Simulation summary

| compound | space group | method | plasma energy [eV] | r.m.s. Fermi speed [×10⁵ m/s] | resistivity–mean free path product (ρλ) [×10⁻¹⁶ Ω m²] | ωp,min [eV] | ħω_p (max) [eV] | figure of merit ρλ along the optimal transport axis [×10⁻¹⁶ Ω m²] |
|---|---|---|---|---|---|---|---|---|
| CoIrAl2 | P4/mmm | r2SCAN | 4.51 | 7.83 | 19.9 | 4.08 | 4.71 | 17.7 |
| FeCo2Ni | P4/mmm | r2SCAN | 7.21 | 5.55 | 6.69 | 6.98 | 7.64 | 5.30 |